Calculated properties

r2SCAN+rVV10 run on Br5Fr4K (I4/m, no. 87) finished: energy offset between the first and second valence bands = 0.00 eV
r2SCAN run on InO3RbSr (Cmcm, no. 63) finished: energy offset between the first and second valence bands = 0.01 eV
r2SCAN run on HgSc(CO3)2 (P-1) finished: energy offset between the first and second valence bands = 0.28 eV
r2SCAN run on Sc2Se3 (C2/m, no. 12) finished: energy offset between the first and second valence bands = 0.00 eV
r2SCAN run on Na3O6Sr2Ta (C2/m, no. 12) finished: energy offset between the first and second valence bands = 0.03 eV
r2SCAN run on O6Sr3Te (R-3, no. 148) finished: energy offset between the first and second valence bands = 0.00 eV
r2SCAN run on Pb2MgUO6 (P21/c) finished: energy offset between the first and second valence bands = 0.00 eV
r2SCAN run on Cd2O6SrU (R3, no. 146) finished: energy offset between the first and second valence bands = 0.02 eV
r2SCAN+rVV10 run on C16H13Br4N (P-1, no. 2) finished: energy offset between the first and second valence bands = 0.00 eV
r2SCAN run on ErN3Tb2 (P-3m1, no. 164) finished: energy offset between the first and second valence bands = 0.00 eV
r2SCAN+rVV10 run on CsRbAsP2 (Fmmm) finished: energy offset between the first and second valence bands = 0.90 eV
r2SCAN+rVV10 run on I6Li2Pd (P-31m, no. 162) finished: energy offset between the first and second valence bands = 0.00 eV
r2SCAN+rVV10 run on Li2TlSbCl6 (R-3) finished: energy offset between the first and second valence bands = 1.67 eV
r2SCAN+rVV10 run on KCuThSeS2 (Cmcm) finished: energy offset between the first and second valence bands = 0.09 eV
r2SCAN run on Cs2CaZn2O4 (C2/m) finished: energy offset between the first and second valence bands = 0.00 eV
r2SCAN run on NaO3P (P-1, no. 2) finished: energy offset between the first and second valence bands = 0.00 eV
r2SCAN run on FrAlF4·2H2O (C2/c, no. 15) finished: energy offset between the first and second valence bands = 0.00 eV
r2SCAN run on LiO8SmW2 (P-1, no. 2) finished: energy offset between the first and second valence bands = 0.03 eV
r2SCAN run on LiSScSe (R3m, no. 160) finished: energy offset between the first and second valence bands = 0.00 eV
r2SCAN+rVV10 run on Cl6NaRb2Tl (P21/c, no. 14) finished: energy offset between the first and second valence bands = 0.00 eV
r2SCAN+rVV10 run on ordered Na0.5Li0.5AgCl2 (Pmn21, no. 31) finished: energy offset between the first and second valence bands = 0.00 eV
r2SCAN run on LaNa4Sc3Se8 (R-3m, no. 166) finished: energy offset between the first and second valence bands = 0.00 eV
r2SCAN run on CeThN2Te (I4mm) finished: energy offset between the first and second valence bands = 0.00 eV
r2SCAN run on As4Si3 (P-43m, no. 215) finished: energy offset between the first and second valence bands = 0.00 eV